| crystal | symmetry | system | method | remark | result |
|---|---|---|---|---|---|
| InP (indium(III) phosphide) | - | -1% uniaxial strain along [111] | GFN1-xTB (tight binding) | - | strain energy per atom 0.693 meV atom⁻¹; uniaxial tensile stress (negative in compression) -0.848 GPa |
| half-Heusler ScNiSb | - | +1.5% biaxial strain in the (001) plane | vdW-DF-cx | - | strain energy per atom 6.075 meV atom⁻¹; mean in-plane stress σ∥ (positive = tensile) 3.366 GPa |
| ceria (cerium dioxide) | - | +2% biaxial strain in the (001) plane | r²SCAN | - | strain energy per atom 12.17 meV atom⁻¹; mean in-plane stress σ∥ (positive = tensile) 7.684 GPa |
| ScInN2 | P3m1 | -3% biaxial strain in the (0001) plane, other dimensions held | GGA-PBE | - | strain energy per atom 30.17 meV atom⁻¹; mean in-plane stress σ∥ (positive = tensile) -10.99 GPa |
| L12 PtCu3 | - | +1.5% biaxial strain in the (111) plane, other dimensions held | SevenNet-l3i5 (machine-learned potential) | - | strain energy per atom 6.681 meV atom⁻¹; mean in-plane stress σ∥ (positive = tensile) 5.271 GPa |
| Os | P63/mmc | +2.25% shear strain between [0001] and [1-100] | PET-OMAD-S (machine-learned potential) | - | strain energy per atom 4.677 meV atom⁻¹; shear stress 4.785 GPa |
| α′-Ag3In | Pm-3m | -0.5% biaxial strain in the (001) plane | r²SCAN | doubtful: the k-mesh, or the interpolation on it, may be too coarse | strain energy per atom -0.410 meV atom⁻¹; mean in-plane stress σ∥ (positive = tensile) 0.330 GPa |
| rock salt lead(II) selenide | Fm-3m | -0.8% biaxial strain in the (001) plane | GFN1-xTB (tight binding) | - | strain energy per atom 3.033 meV atom⁻¹; mean in-plane stress σ∥ (positive = tensile) -2.379 GPa |
| Rb2PtC2 | P-3m1 | +3% biaxial strain in the (0001) plane | PET-OMat-S (machine-learned potential) | - | strain energy per atom 7.832 meV atom⁻¹; mean in-plane stress σ∥ (positive = tensile) 1.440 GPa |
| tetragonal ordered ZnS0.5Se0.5 | P-4m2 | -2% biaxial strain in the (001) plane | GGA-PBE | - | strain energy per atom 4.959 meV atom⁻¹; mean in-plane stress σ∥ (positive = tensile) -1.753 GPa |
| Ru2PtAgAl | I4mm | +3% uniaxial strain along [110] | MACE-MPA-0 (machine-learned potential) | - | strain energy per atom 5.976 meV atom⁻¹; uniaxial tensile stress (negative in compression) 4.097 GPa |
| tetragonal ordered Ge0.75Si0.25 | P-4m2 | +3% uniaxial strain along [001] | GFN1-xTB (tight binding) | - | strain energy per atom 4.868 meV atom⁻¹; uniaxial tensile stress (negative in compression) 2.246 GPa |